First-principles data

formula  symmetry  case  functional  result  lab value
tetragonal Pt4ZrSc5  P4/mmm, No. 123  -  r²SCAN  E_above_hull 94 meV atom⁻¹; atomisation energy per atom 5.90 eV atom⁻¹; Fermi-level density of states 0.64 per eV per atom; Sommerfeld constant without mass enhancement 15.0 mJ/(mol K²); ρ 9.63 g/cc; DFT+SOC formation energy -1.021 eV atom⁻¹  -
monoclinic Pt5TaTi6  P2/m, No. 10  -  r²SCAN  E_above_hull 79 meV atom⁻¹; atomisation energy per atom 6.18 eV atom⁻¹; Fermi-level density of states 0.63 per eV per atom; Sommerfeld constant without mass enhancement 17.9 mJ/(mol K²); ρ 12.63 g/cc; DFT+SOC formation energy -0.799 eV atom⁻¹  -
tetragonal Pt3CoCa2Si4  P-4m2, No. 115  -  r²SCAN  E_above_hull 22 meV atom⁻¹; atomisation energy per atom 5.36 eV atom⁻¹; Fermi-level density of states 0.39 per eV per atom; Sommerfeld constant without mass enhancement 9.3 mJ/(mol K²); ρ 8.24 g/cc; DFT+SOC formation energy -0.895 eV atom⁻¹  -
monoclinic Ni4Mg2La3  C2/m, No. 12  -  r²SCAN  E_above_hull 52 meV atom⁻¹; atomisation energy per atom 3.95 eV atom⁻¹; Fermi-level density of states 0.53 per eV per atom; Sommerfeld constant without mass enhancement 11.34 mJ/(mol K²); ρ 6.08 g/cc  -
tetragonal Pt8Nb  I4/mmm, No. 139  -  r²SCAN  E_above_hull 0.0 meV atom⁻¹; atomisation energy per atom 6.18 eV atom⁻¹; Fermi-level density of states 0.87 per eV per atom; Sommerfeld constant without mass enhancement 18.45 mJ/(mol K²); ρ 19.78 g/cc; DFT+SOC formation energy -0.394 eV atom⁻¹  -
cubic GeO2  I-43m, No. 217  -  a learned potential, harmonic, on a structure that the potential relaxed and DFT didn't  first phononic band gap edge ratio from a machine-learned interatomic potential (upper/lower, 1 when there is no gap) 1.05; zero-point energy from a machine-learned potential 82.4 meV atom⁻¹; vibrational contribution to the entropy at T = 298 K (ML potential) 56.1 J/(mol K)  GeO2 (phase not stated): standard entropy 40 J/(mol K) (298 K)
trigonal VTaCSe2  P3m1, No. 156  lattice fixed to that of TaNbCSe2  PBEsol+DMFT  electronic specific heat coefficient Cel/T 3.715 mJ/(mol K²)  -
tetragonal In2SbBi  P-4m2, No. 115  -  PET-OMAD-S (machine-learned potential)  lowest Γ-point phonon frequency excluding acoustic modes (imaginary reported as negative) 32.39 cm^-1; average linear thermal expansion coefficient at room temperature 2.609 ppm/K; Grüneisen constant γ at room temperature 0.256; constant-pressure heat capacity at room temperature 97.32 J/(mol K); entropy at 298.15 K 189.92 J/(mol K)  -